DFT results

Na3Cd2TaO6 in C2/m / r2SCAN / conventional cell volume (Z = 2) 300.2 Å³
Sm-type Tb / optB86b-vdW / conventional cell volume (hexagonal axes, 9 atoms) 275.3 Å³ / volume per atom 30.59 Å³
YTaN2O in Pmc21 / r2SCAN / conventional cell volume (Z = 2) 126.1 Å³
CrN2 in P-6m2 / r2SCAN / conventional cell volume 23.34 Å³ / number of atoms in the cell 3
MgO / PBEsol / conventional cell volume 74.84 Å³ / number of atoms in the cell 8 / volume per atom 9.355 Å³
tetragonal AuTaZr in P4/nmm / SOGGA11 / conventional cell volume (6 atoms) 116.7 Å³
CuAgGa2Br8 in C2 / r2SCAN / conventional cell volume 764.1 Å³ / number of formula units Z 2
ClNa / PBE / conventional cell volume (8 atoms) 183.7 Å³ / volume per atom 22.97 Å³